Crystal	Symmetry	System	Theory	Median mean free path of heat-carrying phonons [nm]	Median group velocity of heat-carrying phonons [km/s]	Median phonon lifetime (heat-carrying modes) [ps]
BaCa2Y6O12	P-6, #174	at 600 K	DFT (r2SCAN)	5.8	2.9	2.0
BaCu3O4	Cmmm, #65	at 300 K	DFT (r2SCAN)	8.6	2.8	3.9